crystal; space group; case; method; result
AuAlBr5; C2/c; -; r2SCAN+rVV10; "mean Au Bader volume 24.2 Å^3; mean Al Bader volume 5.5 Å^3; mean Br Bader volume 37.5 Å^3"
BaHfN₂; P4/nmm; -; r2SCAN shifted to the HSE06 gap; "theoretical absorption onset relative to the band gap 0.04 eV; absorption threshold for vertical transitions at α = 10 μm⁻¹ 2.93 eV; linear absorption coefficient (direct transitions, 589 nm) 0.00 per μm; ideal solar cell efficiency for a 0.5 μm thick absorber with direct absorption only 15.3 %"
CsYVBr6; P312; -; r2SCAN+SOC; "μ_orb of V (spins ∥ c) -0.008 μB; V orbital moment for magnetization along [1 1̄ 0] -0.008 μB"
LiCaN; Pnma; -; r2SCAN; "electron effective mass along a 0.30 m_0; c-axis electron effective mass 0.34 m_0; m_e* along b 0.37 m_0"
MgAg₃Sn; P2₁/m; (010)-oriented surface; r2SCAN; workfunction 4.29 eV
SnV₄S₈; F4̄3m; -; r2SCAN; "convex hull distance ΔE_hull 12 meV atom⁻¹; E_coh 4.56 eV per atom; calculated density 3.86 g/cm^3; DFT+SOC formation energy -1.052 eV per atom"
HfNb₂Mo; P4/mmm; shear strain of +1.5% between the [001] and [100] directions; PET-OMAD-S (machine-learned potential); min. optical phonon freq. at Γ (imag. as negative) 100.6 1/cm
Sc₄CoCu₂Ga; R3̄m; -2.4% (101̄0) biaxial strain; PET-OMat-S (machine-learned potential); volume 16.7 Å^3/atom
Rb₂TlBr₃; Immm; -; r2SCAN; compression modulus 16 GPa
HgCdSn₂Sb₄; I4̄; -; r2SCAN+rVV10; net magnetic moment μ 0.00 μ_B/atom
MgSn₂As₂; C2/m; -; HSE06; volume 24.1 Å^3/atom
Mg₂Cd₃TeS₄; I4̄m2; -; r2SCAN+rVV10 and r2SCAN; "elastic modulus c11 88.1 GPa; elastic modulus c12 37.6 GPa; elastic modulus c13 50.6 GPa; elastic modulus c33 61.3 GPa; elastic modulus c44 22.2 GPa; elastic modulus c66 11.8 GPa"
Na₃AgPd₂Te₄; Cm; -; r2SCAN; "rigidity modulus 10 GPa; Young's modulus (Y) 26 GPa"
NdTmS₃; P2₁/m; -; r2SCAN shifted to the HSE06 gap; "refractive index in the long-wavelength limit 2.58; ion-clamped dielectric constant 6.65; index of refraction n for 589 nm light 2.78; long-wavelength birefringence 0.018; Δn at 589 nm 0.032; absorption threshold for vertical transitions at α = 1 μm⁻¹ 2.27 eV"
BaLaAuTe₃; Pnma; -; r2SCAN+rVV10; "zz component of the Ba electric-field-gradient tensor in its principal axis system -2.98 ×10²¹ V/m²; Ba-site field-gradient asymmetry parameter 0.20; Ba quadrupolar coupling magnitude 17.0 MHz; position of the highest-frequency peak in the barium NQR spectrum 8.57 MHz; zz component of the La electric-field-gradient tensor in its principal axis system 2.27 ×10²¹ V/m²; La-site field-gradient asymmetry parameter 0.98"
BaIrAl₃; Pm3̄m; -; r2SCAN; "CIE 1976 lightness 72; CIE 1976 a* coordinate 0.00; b* -6; chroma (C*_ab) 6"